First-principles data

MgCdTe2 (P-4m2), Mn on Mg's site, in the growth that favours it most
functional: r2SCAN+rVV10 with HSE06 band edges
remark: further charges may be stable
E_form at the VBM (q = -1): 2.99 eV

VCo₂Pt₂ (Cmcm, No. 63)
functional: r2SCAN
volume per atom: 13.2 Å³ per atom

BaYPd₈B₂ (P6/mmm, No. 191)
functional: r2SCAN
reflectance (λ = 450 nm): 49 %
reflectance (λ = 550 nm): 58 %
reflectance (λ = 633 nm): 57 %
reflectance (λ = 650 nm): 56 %

Zr₄AlC₂ (Cmcm, No. 63), (021)-oriented surface, outermost layer Al, subsurface Zr
functional: r2SCAN
electron work function: 3.52 eV